Calculated properties

crystal & space group & method & result \\
\hline
O4TiV & Pmma & PBEsol+DMFT & electronic heat capacity coefficient 63.42 mJ/(mol K²) \\
Ba3Lu2O7 & I4/mmm & r2SCAN meta-GGA & energy above the hull (EAH) 71 meV/atom; cohesive energy Ec 5.89 eV atom⁻¹; DOS at the Fermi level 0.33 per eV per atom; bare Sommerfeld coefficient 9.4 mJ/(mol K²); ρ 7.24 g/cm³ \\
Pt5RhSc2 & Pbam & r2SCAN meta-GGA & energy above the hull (EAH) 1 meV/atom; cohesive energy Ec 6.29 eV atom⁻¹; DOS at the Fermi level 0.82 per eV per atom; bare Sommerfeld coefficient 15.52 mJ/(mol K²); ρ 15.58 g/cm³; energy of formation including the spin-orbit interaction -1.025 eV atom⁻¹ \\
H6NaNiY & F-43m & r2SCAN meta-GGA & energy above the hull (EAH) 51 meV/atom; cohesive energy Ec 3.05 eV atom⁻¹; DOS at the Fermi level 0.05 per eV per atom; bare Sommerfeld coefficient 0.99 mJ/(mol K²); ρ 3.70 g/cm³ \\